{"compound": "Nb2O(PO4)2", "space_group": "Cmce", "method": "r2SCAN meta-GGA", "electrons per atom (filled shells, Nb 4d)": 2.8, "band centre from the valence band top (filled shells, Nb 4d) [eV]": -5.14, "electrons per atom (filled shells, P 3p)": 1.0, "band centre from the valence band top (filled shells, P 3p) [eV]": -8.63, "electrons per atom (filled shells, O 2p)": 4.9, "band centre from the valence band top (filled shells, O 2p) [eV]": -6.31}
{"compound": "Mg8RhGa2", "space_group": "C2/m", "method": "r2SCAN meta-GGA", "electrons per atom (filled shells, Rh 4d)": 9.0, "band centre from the Fermi level (filled shells, Rh 4d) [eV]": -2.14, "electrons per atom (filled shells, Ga 4s)": 1.7, "band centre from the Fermi level (filled shells, Ga 4s) [eV]": -6.34, "electrons per atom (filled shells, Ga 4p)": 3.8, "band centre from the Fermi level (filled shells, Ga 4p) [eV]": -2.36}
{"compound": "Ca₂Rh₂Al₃", "space_group": "#12", "method": "r2SCAN meta-GGA", "electrons per atom (filled shells, Rh 4d)": 8.7, "band centre from the Fermi level (filled shells, Rh 4d) [eV]": -2.57, "electrons per atom (filled shells, Al 3p)": 2.3, "band centre from the Fermi level (filled shells, Al 3p) [eV]": -2.83}
{"compound": "Mg₈PdZn₃", "space_group": "#3", "method": "r2SCAN meta-GGA", "electrons per atom (filled shells, Pd 4d)": 9.7, "band centre from the Fermi level (filled shells, Pd 4d) [eV]": -3.59, "electrons per atom (filled shells, Zn 3d)": 10, "band centre from the Fermi level (filled shells, Zn 3d) [eV]": -7.76}
{"compound": "Ag₂HfF₆", "space_group": "#14", "method": "r2SCAN meta-GGA", "electrons per atom (filled shells, Ag 4d)": 10, "band centre from the valence band top (filled shells, Ag 4d) [eV]": -0.60, "electrons per atom (filled shells, Hf 5d)": 1.5, "band centre from the valence band top (filled shells, Hf 5d) [eV]": -4.93, "electrons per atom (filled shells, F 2p)": 5.6, "band centre from the valence band top (filled shells, F 2p) [eV]": -3.94}
{"compound": "Mg₂IrPt", "space_group": "#123", "method": "r2SCAN meta-GGA", "electrons per atom (filled shells, Ir 5d)": 8.6, "band centre from the Fermi level (filled shells, Ir 5d) [eV]": -1.93, "electrons per atom (filled shells, Pt 5d)": 9.4, "band centre from the Fermi level (filled shells, Pt 5d) [eV]": -3.04}
{"compound": "CoPd₅Pt₆", "space_group": "#71", "method": "r2SCAN meta-GGA", "electrons per atom (filled shells, Co 3d)": 7.5, "band centre from the Fermi level (filled shells, Co 3d) [eV]": -2.80, "electrons per atom (filled shells, Pd 4d)": 9.2, "band centre from the Fermi level (filled shells, Pd 4d) [eV]": -2.89, "electrons per atom (filled shells, Pt 5d)": 9.0, "band centre from the Fermi level (filled shells, Pt 5d) [eV]": -3.20}
{"compound": "BaCu₄SeS₂", "space_group": "#123", "method": "r2SCAN meta-GGA", "electrons per atom (filled shells, S 3p)": 5.2, "band centre from the valence band top (filled shells, S 3p) [eV]": -4.67}